First-principles data

Q: What does r2SCAN+rVV10 give for CsIn2Cl3 [Pmc21]?
A: The mean energy of the filled chlorine 3p states measured from the valence band edge is -3.15 eV.

Q: What does r2SCAN+U give for NaAgNpBr6 [P-31c]?
A: The mean energy of the filled bromine 4p states measured from the valence band edge is -1.71 eV.

Q: What does DFT-r2SCAN give for KCuHfS3 [Cmcm]?
A: The mean energy of the filled sulfur 3p states measured from the valence band edge is -3.45 eV.

Task: estimate the r2SCAN+rVV10 result for ThS2Br2 [C2/m].
Answer: mean energy of the filled bromine 4p states measured from the valence band edge -2.53 eV

Q: What does r2SCAN+rVV10 give for Sr2ZnSnSe5 [Cmc21]?
A: The mean energy of the filled selenium 4p states measured from the valence band edge is -2.03 eV.

Q: What does r2SCAN+rVV10 give for TlZnGaCl4 [P21/m]?
A: The mean energy of the filled gallium 4s states measured from the valence band edge is -2.55 eV, the n(Ga 4p) per atom summed over filled states is 0.9, the n(Cl 3p) per atom summed over filled states is 5.5 and the mean energy of the filled chlorine 3p states measured from the valence band edge is -2.47 eV.

Q: What does r2SCAN+U give for BaAg2PuCl8 [P-1]?
A: The mean energy of the filled plutonium 5f states measured from the valence band edge is -2.60 eV, the n(Cl 3p) per atom summed over filled states is 5.5 and the mean energy of the filled chlorine 3p states measured from the valence band edge is -2.63 eV.

Task: estimate the r2SCAN+rVV10 result for Ba5In2P6 [Pbam].
Answer: mean energy of the filled phosphorus 3p states measured from the valence band edge -1.98 eV

Task: estimate the r2SCAN+rVV10 result for CsLaSnSe3 [P21/m].
Answer: mean energy of the filled tin 5s states measured from the valence band edge -6.03 eV, n(Sn 5p) per atom summed over filled states 2.0, n(Se 4p) per atom summed over filled states 4.7 and mean energy of the filled selenium 4p states measured from the valence band edge -1.97 eV

Q: What does r2SCAN+rVV10 give for CsPuH2Cl8 [P-1]?
A: The mean energy of the filled hydrogen 1s states measured from the valence band edge is -4.72 eV, the n(Cl 3p) per atom summed over filled states is 5.3 and the mean energy of the filled chlorine 3p states measured from the valence band edge is -1.33 eV.

Task: estimate the r2SCAN+rVV10 result for LiBaLaCl6 [P-31c].
Answer: mean energy of the filled chlorine 3p states measured from the valence band edge -0.83 eV

Task: estimate the r2SCAN+rVV10 result for Na3SrEu2BiSb2 [Amm2].
Answer: mean energy of the filled bismuth 6p states measured from the valence band edge -2.10 eV, n(Sb 5s) per atom summed over filled states 1.6, mean energy of the filled antimony 5s states measured from the valence band edge -9.02 eV, n(Sb 5p) per atom summed over filled states 4.4 and mean energy of the filled antimony 5p states measured from the valence band edge -2.13 eV